1. Hf2NiN2 (space group I4/mmm, No. 139): DFT-r2SCAN bulk modulus B0 258 GPa
2. Ta2MoCo3 (space group R-3m): DFT-PBE calculated density 12.75 g/cm³, formation energy with respect to competing phases 72 meV atom⁻¹, atomization energy per atom 6.42 eV/atom, N(EF) 1.04 per eV per atom
3. Sn3Ru4Gd (space group Im-3m, No. 229): DFT-r2SCAN calculated density 11.13 g/cm³, formation energy with respect to competing phases 68 meV atom⁻¹, atomization energy per atom 5.12 eV/atom, N(EF) 0.25 per eV per atom
4. AuCu3-type Pd3Y: DFT (LDA) theoretical band-gap energy 0.00 eV; vs experiment: band gap = 0 eV (a metal, no gap)